formula  space group  method  result
Zr₂Pd₃Au₄  C2/m  r2SCAN meta-GGA  Zr–Pd nearest-neighbor distance 2.76 angstrom; dNN(Au–Au) 2.85 angstrom; Pd–Au nearest-neighbor distance 2.85 angstrom
Ba2CaCuGa2F14  C2/c  r2SCAN meta-GGA  Ga–F nearest-neighbor distance 1.86 angstrom; Cu–F nearest-neighbor distance 1.87 angstrom; Ca–F nearest-neighbor distance 2.26 angstrom; Ba–F nearest-neighbor distance 2.68 angstrom